First-principles data

According to r2SCAN+rVV10, Bi2O2BrCl in #99 has a layer thickness between outermost nuclei of 5.50 Å, a layer strain when freed of -0.7 %, a layer spacing in the crystal of 7.77 Å and a shortest contact between layers of 3.65 Å.
According to HSE06 + spin-orbit coupling, the interface of Ga0.25In0.75As with In0.125Al0.875As0.4375Sb0.5625, (001) orientation, at the in-plane lattice constant of In0.75Al0.25As has an electron barrier from the first layer into the second of 1.16 eV, a hole barrier from the first layer into the second of -0.0657 eV, a calculated first layer's gap of 0.415 eV and a calculated second layer's gap of 1.51 eV.
At the r2SCAN level, HfPd4Pt4 in #139 shows a bulk modulus of 218 GPa.
According to r2SCAN+rVV10, Li2Ba2AsP in #187 has a volume of 26.2 Å³ per atom.
According to PBEsol, Mn4Si3Ge in R3 has a density of 6.799 g/cm³, a mean distance to the nearest neighbour of 2.282 Å, a mean distance from Si to its 13 nearest neighbours of 2.590 Å and a mean distance from Ge to its 13 nearest neighbours of 2.604 Å.
At the G0W0 from r2SCAN level, TaBeB in #109 shows a lifetime of electrons at 2 eV by G0W0 of 25.8 fs, an inelastic mean free path of electrons at 2 eV by G0W0 of 18.5 nm and an inelastic mean free path of electrons at 5 eV by G0W0 of 2.0 nm.
At the r2SCAN level, the (110) surface of TaNbO4 in I41/a shows a surface energy of 1.32 J/m².
According to HSE06+BSE, BeCN2 in #119 (+4.5% equibiaxial strain in (001)) has a binding energy of the lowest direct exciton of 1.007 eV and a refractive index at 589 nm with excitons of 1.982.
According to r2SCAN with HSE06 band edges, Ni_Zn in Zn3SeS2 in #9 (site 4a: 0.02 0.41 0.01) has a transition level above valence band (+1/0) of 0.37 eV, a transition level below conduction band (+1/0) of 2.62 eV, a transition level above valence band (0/-1) of 2.11 eV and a transition level below conduction band (0/-1) of 0.87 eV.
According to r2SCAN+rVV10, Li2LaNpTe4 in P2/m has an electron density of states mass of 0.89 m_e, an effective density of conduction states at 300 K of 2.1e+19 per cm³, a distance to the next conduction band of its spin of 0.01 eV, a hole mass of 1.3 m_e, a hole density of states mass of 1.6 m_e and an effective density of valence states at 300 K of 5.1e+19 per cm³.
At the r2SCAN level, Pt3B in #8 shows a shear modulus of 50 GPa and a Young's modulus of 140 GPa.
At the r2SCAN level, Ti2TaPd in P4/mmm shows a bulk modulus of 162 GPa.